Calculated properties

Crystal  Space group  Functional  Result
Ga6In2As7Sb  Cm  PBEsol  cell volume V 796.2 Å³; number of formula units Z 2
KBaAsO₄  Pnma, #62  r2SCAN  cell volume V (Z = 4) 473.2 Å³; volume per atom 16.90 Å³